Calculated properties

* Hf2Co2Cu (Immm): r²SCAN ΔE_hull 118 meV atom⁻¹, energy of cohesion 5.44 eV per atom, DOS at E_F 0.67 per eV per atom, γ_bare 7.95 mJ/(mol K²), density 11.89 g cm⁻³, formation energy with SOC -0.227 eV per atom
* AuPt2 (P-3m1, trigonal): PET-OMAD-S (machine-learned potential) minimum optical phonon frequency ω_min at the Γ point (imaginary modes negative) 60.39 cm^-1, mean coefficient of linear thermal expansion at T = 300 K 9.627 10⁻⁶/K, linear thermal expansion coefficient perpendicular to the c axis at 300 K 7.840 10⁻⁶/K, c-axis coefficient of thermal expansion (CTE) at 300 K 13.20 10⁻⁶/K, Grüneisen parameter at 300 K 2.561, heat capacity at 300 K under constant pressure 74.46 J/(mol K)
* Tl2RhF6 (Fm-3m, cubic), -3% uniaxial strain along [110]: PBEsol+DMFT electronic specific-heat coefficient γ 23.391 mJ/(mol K²)
* BaMg4Si3 (P4/mmm): r²SCAN heat capacity at constant volume (50 K) 35.2 J/(mol K), heat capacity at constant volume (100 K) 100.8 J/(mol K), heat capacity at constant volume (200 K) 163.2 J/(mol K), heat capacity at constant volume (298 K) 181.6 J/(mol K), heat capacity at constant volume (600 K) 195.2 J/(mol K), heat capacity at constant volume (1000 K) 197.6 J/(mol K)
* BaY4Te6 (Cmcm, orthorhombic): r²SCAN+rVV10 ΔE_hull 27 meV atom⁻¹, energy of cohesion 4.88 eV per atom, DOS at E_F 0.36 per eV per atom, γ_bare 9.3 mJ/(mol K²), density 5.82 g cm⁻³, formation energy with SOC -1.722 eV per atom
* Ca4MgZn (P4/mmm, tetragonal): r²SCAN ΔE_hull 17 meV atom⁻¹, energy of cohesion 2.02 eV per atom, DOS at E_F 0.82 per eV per atom, γ_bare 11.58 mJ/(mol K²), density 2.11 g cm⁻³
* As8Se3 (R-3m, rhombohedral): r²SCAN+rVV10 ΔE_hull 22 meV atom⁻¹, energy of cohesion 3.00 eV per atom, DOS at E_F 0.09 per eV per atom, γ_bare 2.3 mJ/(mol K²), density 5.57 g cm⁻³
* PdAu4Zn5 (P4/mmm, tetragonal): r²SCAN ΔE_hull 9 meV atom⁻¹, energy of cohesion 2.81 eV per atom, DOS at E_F 0.26 per eV per atom, γ_bare 6.2 mJ/(mol K²), density 13.27 g cm⁻³, formation energy with SOC -0.301 eV per atom